crystal & symmetry & functional & remark & result \\
\hline
1T-PtS$_{2}$ & P$\bar{3}$m1 & HSE06+D3(BJ) & doubtful: it relaxed to a cell whose proportions differ from the given one's by over 8% & unit-cell volume (3 atoms) 50.38 Å³ \\
Sn$_{5}$S$_{7}$ & P$\bar{3}$m1 & rev-vdW-DF2 & - & unit-cell volume 280.9 Å³; number of formula units Z 1 \\
ordered W$_{0.375}$Mo$_{0.625}$N & C2/m & DFT (PBEsol) & - & unit-cell volume 314.8 Å³; number of atoms in the cell 32 \\
Ca2W2N5 & C2/m & PET-OMAD-S (machine-learned potential) & - & unit-cell volume (18 atoms) 259.6 Å³ \\
Ga$_{3}$P$_{2}$As & I$\bar{4}$m2 & PET-OMat-S (machine-learned potential) & - & unit-cell volume (12 atoms) 261.6 Å³ \\
InGa3AlN5 & Cm & SevenNet-l3i5+D3(BJ) (machine-learned potential) & - & unit-cell volume 240.6 Å³; number of formula units Z 2 \\
Cu3GeTe4 & I-42m & HSE06 hybrid DFT & - & unit-cell volume 422.8 Å³; number of atoms in the cell 16; volume per atom 26.42 Å³ \\
Cd4MgSTe4 & R3m & r2SCAN+SOC & - & unit-cell volume (hexagonal axes) 985.4 Å³; number of formula units Z 3; volume per atom 32.85 Å³ \\
Sn4Ta4TeSe3 & I4mm & r2SCAN+D3(BJ) & - & unit-cell volume 553.1 Å³; number of formula units Z 2 \\
Ag$_{5}$NiSn$_{2}$ & Pmm2 & PET-OMat-S (machine-learned potential) & - & unit-cell volume (Z = 1) 146.5 Å³ \\
Ru2AsSe & Pmm2 & DFT (PBEsol) & - & unit-cell volume 66.02 Å³; number of atoms in the cell 4 \\
Ca2Rh5GaB2 & P4/mbm & r2SCAN meta-GGA & - & unit-cell volume (Z = 2) 276.0 Å³; volume per atom 13.80 Å³ \\
Mo$_{2}$OsB$_{2}$ & Pnnm & r2SCAN meta-GGA & - & unit-cell volume (20 atoms) 221.8 Å³; volume per atom 11.09 Å³ \\
UGe$_{2}$ & Cmmm & DFT-LDA & - & unit-cell volume 224.0 Å³; number of atoms in the cell 12 \\
CaGe2Te3 & Immm & r2SCAN meta-GGA & - & unit-cell volume (12 atoms) 347.0 Å³ \\
Ag$_{2}$PdH$_{2}$ & I4/mmm & DFT (PBE) & doubtful: it relaxed to a cell whose proportions differ from the given one's by over 8% & unit-cell volume 117.7 Å³; number of atoms in the cell 10 \\